Calculated properties

We ran SevenNet-l3i5 (machine-learned potential) on AlMoWNi (F4̄3m, #216) and found that its unit-cell volume (Z = 4) is 230.0 Å³. We ran PBE on Nb (Im-3m) and found that its conventional cell volume (2 atoms) is 36.19 Å³. We ran HSE06 on CuBe₅ (F4̄3m, #216) and found that its volume of the unit cell (Z = 4) is 204.5 Å³ and its volume per atom is 8.522 Å³. We ran r2SCAN+rVV10 on Cd₅PbCl₁₂ (C2/m, #12) and found that its volume of the unit cell (Z = 2) is 920.2 Å³. We ran r2SCAN on SnCo₄U (F4̄3m, #216) and found that its unit cell volume (24 atoms) is 326.8 Å³. We ran PET-OMAD-S+D3(BJ) (machine-learned potential) on GaAg₂BTe₂Se₂ (C2, #5) and found that its unit cell volume is 369.8 Å³ and its number of atoms in the cell is 16. When MoTi (Pm3̄m, #221) is calculated with PET-OMat-S (machine-learned potential), the unit cell volume (2 atoms) is 31.56 Å³. When TaGe (F4̄3m, #216) is calculated with PBE, the unit cell volume is 200.6 Å³ and the number of atoms in the cell is 8. When Ga₃Sr₃N₅ (P1̄, #2) is calculated with r2SCAN, the unit cell volume (22 atoms) is 337.7 Å³ and the volume per atom is 15.35 Å³. We ran rev-vdW-DF2 on AlGaRh₂Ta₂ (P6̄m2, #187) and found that its volume of the unit cell is 91.64 Å³, its number of formula units Z is 1 and its volume per atom is 15.27 Å³. We ran r2SCAN on VNb₃TaN₅ (Cm, #8) and found that its conventional cell volume (Z = 2) is 208.7 Å³. When AlGaBSb₃ (Cm, #8) is calculated with r2SCAN, the volume of the conventional unit cell (12 atoms) is 305.5 Å³. When CuCo2BiO4 (C2/m) is calculated with LDA, the unit-cell volume (Z = 2) is 175.2 Å³ and the volume per atom is 10.95 Å³. When AgNiPt2O6 (Immm) is calculated with r2SCAN+U, the unit cell volume (Z = 4) is 451.2 Å³. When ordered Mg₀.₅Cd₀.₅GeAs₂ (I4̄, #82) is calculated with PBEsol, the cell volume (16 atoms) is 396.2 Å³ and the volume per atom is 24.76 Å³. When SnPt₆Ti (R3̄m, #166) is calculated with r2SCAN, the volume of the unit cell (hexagonal axes, 48 atoms) is 753.6 Å³. We ran HSE06 on ScAsO₄ (I4₁/a, #88) and found that its volume of the unit cell (24 atoms) is 246.9 Å³ and its volume per atom is 10.29 Å³. When PdLa₄O₇ (C2/m, #12) is calculated with SevenNet-0 (machine-learned potential), the unit-cell volume (Z = 2) is 377.8 Å³. When AlPtW₆ (Pm3̄, #200) is calculated with PBEsol, the volume of the conventional unit cell (8 atoms) is 123.1 Å³. We ran r2SCAN+rVV10 on La₆Te₄SO (C2/m, #12) and found that its cell volume (Z = 2) is 696.9 Å³. When In₂NiPd (Fm3̄m, #225) is calculated with PBEsol, the cell volume V (16 atoms) is 257.9 Å³. We ran r2SCAN+rVV10 on Zn₂LaSb₂ (P3̄m1, #164) and found that its volume of the conventional unit cell (5 atoms) is 130.2 Å³ and its volume per atom is 26.04 Å³. When Cu₂SbSn (Cmmm, #65) is calculated with PBEsol, the volume of the unit cell is 146.5 Å³, the number of formula units Z is 2 and the volume per atom is 18.32 Å³. When Ru₃Mn (P4/mmm, #123) is calculated with r2SCAN (remark: doubtful), the volume of the unit cell is 51.30 Å³ and the number of atoms in the cell is 4. We ran r2SCAN on Cu₅Ir₃Ti₈ (P4mm, #99) and found that its cell volume V (16 atoms) is 232.2 Å³. When Zn₄Al₆Sr (P6̄m2, #187) is calculated with OFR2, the unit cell volume (11 atoms) is 193.5 Å³. We ran PBEsol on Cd₂SSe (P4̄m2, #115) and found that its unit cell volume is 105.9 Å³ and its number of formula units Z is 1. When ZrCuIn5 (P4/mmm) is calculated with r2SCAN, the unit cell volume (7 atoms) is 152.5 Å³. When MoInNaF₆ (P312, #149) is calculated with r2SCAN (remark: doubtful: the cell isn't fully relaxed), the unit-cell volume (9 atoms) is 156.3 Å³. We ran r2SCAN+SOC on Al₄Ga₂N₃P₃ (P3m1, #156) and found that its volume of the conventional unit cell is 181.7 Å³, its number of atoms in the cell is 12 and its volume per atom is 15.14 Å³. When GaPO₄ (I4̄, #82) is calculated with r2SCAN, the cell volume (Z = 2) is 178.3 Å³. We ran SevenNet-0 (machine-learned potential) on ordered Cd₀.₇₅Zn₀.₂₅Te₀.₂₅Se₀.₇₅ (R3m, #160) and found that its unit cell volume (hexagonal axes, 24 atoms) is 713.9 Å³ and its volume per atom is 29.74 Å³.